Calculated properties

Formula & Symmetry & Method & Result \\
\hline
PrGeO & R-3m & DFT (r2SCAN) & unit cell volume (hexagonal axes) 356.4 Å³; number of formula units Z 6 \\
VWGe2Si2 & C2/m & DFT (r2SCAN) & unit cell volume (Z = 2) 166.0 Å³ \\
CsTmZnTe3 & Cmcm & r2SCAN0 & cell volume (24 atoms) 864.5 Å³ \\
Pb8S3O2SeTe2 & Pmm2 & DFT-PBEsol & unit cell volume (Z = 1) 431.4 Å³ \\
RbAuBr4 & P21/c & HSE06+D3 & conventional cell volume (Z = 2) 384.8 Å³ \\
hafnium silicate & I-4m2 & DFT (r2SCAN) & conventional cell volume 134.1 Å³; number of atoms in the cell 12; volume per atom 11.18 Å³ \\
AuCdSb & F-43m & DFT (r2SCAN) & unit cell volume 288.1 Å³; number of atoms in the cell 12; volume per atom 24.01 Å³ \\
Y2GaGe2 & Immm & DFT (r2SCAN) & unit cell volume (Z = 2) 215.2 Å³ \\
Heusler Ru2HfSn & Fm-3m & PET-OMATPES (a learned potential that was trained on r2SCAN), at its own relaxed structure and not DFT's & conventional cell volume 262.2 Å³; number of atoms in the cell 16 \\
Sm2Mo2C3 & C2/m & DFT (r2SCAN) & cell volume V 218.5 Å³; number of atoms in the cell 14 \\
hafnium tin carbide MAX phase & P63/mmc & DFT (r2SCAN) & volume of the unit cell 138.6 Å³; number of atoms in the cell 8; volume per atom 17.32 Å³ \\
Hf3TiO8 & I-42m & DFT (r2SCAN) & unit cell volume 261.4 Å³; number of formula units Z 2 \\
copper(I) chloride & P42/ncm & PET-OMat-S+D3(BJ) (machine-learned potential) & unit cell volume (Z = 4) 161.9 Å³ \\
Li2V2Si5O13 & P-1 & DFT (r2SCAN) & conventional cell volume (44 atoms) 486.6 Å³; volume per atom 11.06 Å³ \\
HgSbO3 & P-31m & hybrid DFT (HSE06) & unit cell volume (Z = 2) 183.4 Å³ \\
vanadium monotelluride & Cmcm & DFT-PBEsol & unit-cell volume (Z = 4) 165.5 Å³ \\